{"compound": "Al₄Mo₂O₉", "space_group": "P3̄c1", "system": "carriers: electrons", "method": "HSE06 with spin-orbit coupling where it matters, at 300 K", "remark": "without spin-orbit coupling", "m*_DOS,e (HSE06) [mₑ]": 8.62}
{"compound": "CBTS", "space_group": "P3₁21", "method": "HSE06 with spin-orbit coupling where it matters, at 300 K", "m*_DOS,e (HSE06) [mₑ]": 0.22}